Crystal & Space group & Method & Result \\
\hline
W8Ru6CoNi & Cmmm & PBEsol+DMFT & maximum PM-phase persistent d-shell moment 0.197 Bohr magnetons; maximum short-time (τ = 0) d-shell moment 1.538 Bohr magnetons; mass enhancement factor 1.131 \\
Sc6PdCu2 & Immm & r²SCAN & resistivity × MFP, worst axis 29.8 ×10⁻¹⁶ Ω m²; current spin polarization 3 % \\